Computed values

1. indium(III) selenide (#9): r²SCAN+SOC (remark: The undoped crystal's own electrons and holes change the coefficient by 10 μV/K or more up to 10¹⁸ per cm³ at 900 K, and the second set's often at heavier doping and lower temperature too. Those values hang on the gap, and on giving electrons and holes the same relaxation time. r2SCAN usually makes a gap too narrow. HSE06 gives these bands a gap of 1.43 eV) undoped conductivity over relaxation time (600 K) 0.00026 ×10¹⁸ per Ω m s, undoped conductivity over relaxation time (900 K) 0.013 ×10¹⁸ per Ω m s
2. CuRhO2 (#194): r²SCAN+SOC (remark: The undoped crystal's own electrons and holes change the coefficient by 10 μV/K or more up to 10¹⁹ per cm³ at 900 K, and the second set's often at heavier doping and lower temperature too. Those values, of which some even have their sign reversed, hang on the gap, and on giving electrons and holes the same relaxation time. r2SCAN usually makes a gap too narrow. HSE06 gives these bands a gap of 2.25 eV) undoped conductivity over relaxation time (a, 600 K) 0.0017 ×10¹⁸ per Ω m s, undoped conductivity over relaxation time (a, 900 K) 0.073 ×10¹⁸ per Ω m s, undoped conductivity over relaxation time (c, 600 K) 0.0015 ×10¹⁸ per Ω m s, undoped conductivity over relaxation time (c, 900 K) 0.066 ×10¹⁸ per Ω m s
3. half-Heusler LiGaSi: HSE06+SOC undoped conductivity over relaxation time (300 K) 0.00011 ×10¹⁸ per Ω m s, undoped conductivity over relaxation time (600 K) 0.065 ×10¹⁸ per Ω m s, undoped conductivity over relaxation time (900 K) 0.70 ×10¹⁸ per Ω m s
4. MoAl5 (#182): r²SCAN+SOC (remark: The undoped crystal's own electrons and holes change the coefficient by 10 μV/K or more up to 10²¹ per cm³ at 300 K, up to 10²¹ at 600 K and up to 10²¹ at 900 K, and the second set's often at heavier doping and lower temperature too. Those values, of which some even have their sign reversed, hang on the overlap, and on giving electrons and holes the same relaxation time. HSE06 gives these bands no gap) undoped conductivity over relaxation time (300 K) 290 ×10¹⁸ per Ω m s, undoped conductivity over relaxation time (600 K) 290 ×10¹⁸ per Ω m s, undoped conductivity over relaxation time (900 K) 290 ×10¹⁸ per Ω m s
5. CaCdGe (#189): HSE06+SOC undoped conductivity over relaxation time (300 K) 13 ×10¹⁸ per Ω m s, undoped conductivity over relaxation time (600 K) 15 ×10¹⁸ per Ω m s, undoped conductivity over relaxation time (900 K) 20 ×10¹⁸ per Ω m s
6. SrSnSe2 (#8): HSE06+SOC undoped conductivity over relaxation time (best conducting, 300 K) 1.4e-05 ×10¹⁸ per Ω m s, undoped conductivity over relaxation time (best conducting, 600 K) 0.015 ×10¹⁸ per Ω m s, undoped conductivity over relaxation time (best conducting, 900 K) 0.20 ×10¹⁸ per Ω m s, undoped conductivity over relaxation time (second, 300 K) 6.8e-06 ×10¹⁸ per Ω m s, undoped conductivity over relaxation time (second, 600 K) 0.0075 ×10¹⁸ per Ω m s, undoped conductivity over relaxation time (second, 900 K) 0.10 ×10¹⁸ per Ω m s
7. AgHg2InS4 (I-42m): r²SCAN+SOC (remark: The undoped crystal's own electrons and holes change the coefficient by 10 μV/K or more up to 10¹⁹ per cm³ at 600 K and up to 10²⁰ at 900 K, and the second set's often at heavier doping and lower temperature too. Those values, of which some even have their sign reversed, hang on the gap, and on giving electrons and holes the same relaxation time. r2SCAN usually makes a gap too narrow. HSE06 gives these bands a gap of 0.90 eV) undoped conductivity over relaxation time (300 K) 0.011 ×10¹⁸ per Ω m s, undoped conductivity over relaxation time (600 K) 0.32 ×10¹⁸ per Ω m s, undoped conductivity over relaxation time (900 K) 1.2 ×10¹⁸ per Ω m s
8. anti-Ruddlesden-Popper Sr4Sb2O: r²SCAN+SOC undoped conductivity over relaxation time (600 K) 5e-05 ×10¹⁸ per Ω m s, undoped conductivity over relaxation time (900 K) 0.0039 ×10¹⁸ per Ω m s